DFT (PBEsol) run on Cd₆S₂Se₃Te [P3m1, trigonal], In dopant on a Cd site (site 3 of 6), 1 in 24 finished: calculated E_LUMO − E_HOMO = 0.000 eV
r2SCAN+rVV10 run on Cd₂GeAs₄(001)/LuNbO₄(010) finished: interface separation energy = 0.445 J/m2, shortest interatomic distance across the interface = 3.03 angstrom, interfacial dipole energy = -0.525 eV
DFT (r2SCAN) run on Ir₂SrTi₂ [I4/mmm, tetragonal] finished: lightness in the CIE L*a*b* color space = 73, color coordinate a* = 1, b* value = 1, C* (CIELAB color) = 2
r2SCAN with HSE06 band edges run on beta-NNbO, native Nb interstitial (remark: further charges may be stable) finished: number of singly occupied orbitals in the +5 charge state = 0.00, number of singly occupied orbitals in the +4 charge state = 1, number of singly occupied orbitals in the +3 charge state = 0.00, number of singly occupied orbitals in the +2 charge state = 1, number of singly occupied orbitals in the +1 charge state = 0.00